First-principles data

1. GaNi3Mn [C2/c]: DFT-r2SCAN E_hull 51 meV atom⁻¹, cohesive energy per atom 4.28 eV atom⁻¹, Fermi-level density of states 0.53 per eV per atom, γ_band 6.20 mJ/(mol K²), D_calc 8.61 g/cc
2. Mo2O3 [R-3c]: PBEsol+DMFT electronic specific-heat coefficient γ 1.245 mJ/(mol K²)